According to DFT (LDA), BaAu5 (P6/mmm) has a cell volume V of 124.7 Å³, a number of formula units Z of 1 and a volume per atom of 20.79 Å³.

According to SCAN, In2ZrCl6 (P-3m1) has a cell volume V of 254.5 Å³ and a number of atoms in the cell of 9.